Computed values

We ran r²SCAN on Co2Sn3 (C2/c) and found that its magnetic moment is 0.00 μB per formula unit.
When Li12Al3Si4 (I-43d) is calculated with PBEsol, the magnetic moment is 0.00 μB per formula unit.
When Na3Li2IO6 (C2/m) is calculated with r²SCAN, the magnetic moment is 0.00 μB per formula unit.
We ran r²SCAN on ScTa3C4 (Pm-3m) and found that its magnetic moment is 0.00 μB per formula unit.
We ran HSE06 on chalcopyrite lithium indium diselenide and found that its magnetic moment is 0.00 μB per formula unit.
We ran PBEsol on NiHgF3 (Pm-3m) (remark: another spin order may be lower) and found that its magnetic moment is 2.06 μB per formula unit.
When CoAg7 (Fm-3m) is calculated with HSE12 (remark: not the ground state; doubtful), the magnetic moment is 2.08 μB per formula unit.
We ran r2SCAN+rVV10 on BaAs2O6 (C2/c) and found that its magnetic moment is 0.00 μB per formula unit.
We ran r²SCAN on ZrTi2Bi (Cmcm) and found that its magnetic moment is 0.00 μB per formula unit.
We ran r2SCAN+rVV10 on BiAl2O5 (P4/mmm) and found that its magnetic moment is 0.00 μB per formula unit.
We ran r²SCAN on BaNiC (P3) (remark: the magnetic order is undecided) and found that its magnetic moment is 0.42 μB per formula unit.
We ran r2SCAN+rVV10 on Ca2GaSiI (R3m) and found that its magnetic moment is 0.00 μB per formula unit.
When InAsTe2 (R-3m) is calculated with r2SCAN+rVV10, the magnetic moment is 0.00 μB per formula unit.
When Fe4CoSn (P4/mmm) is calculated with LDA (remark: other calculations of this phase find no net moment), the magnetic moment is 10.42 μB per formula unit.
When Ca2Au2O3 (Pmm2) is calculated with r²SCAN (remark: the magnetic order is undecided), the magnetic moment is 0.02 μB per formula unit.
When pyrite-type iron dioxide is calculated with r²SCAN, the magnetic moment is 0.00 μB per formula unit.
When CuC2N2O2 (P-1) is calculated with TASK (remark: not the ground state), the magnetic moment is 1.00 μB per formula unit.
We ran r²SCAN on LiY2RuO6 (P21/c) (remark: not the ground state) and found that its magnetic moment is 3.0 μB per formula unit.
We ran r²SCAN on Li3BrF2 (I4/mmm) and found that its magnetic moment is 0.00 μB per formula unit.
We ran r2SCAN+rVV10 on Hf2ReCu (Fm-3m) and found that its magnetic moment is 0.00 μB per formula unit.
When Cs2V4O9 (I-42d) is calculated with r²SCAN, the magnetic moment is 0.00 μB per formula unit.
We ran r²SCAN on CaPt5 (P6/mmm) and found that its magnetic moment is 0.00 μB per formula unit.
We ran r²SCAN on Co3BeSi2 (P212121) and found that its magnetic moment is 1.75 μB per formula unit.
We ran r²SCAN on Na2Ir4CdGe3 (P4mm) and found that its magnetic moment is 0.00 μB per formula unit.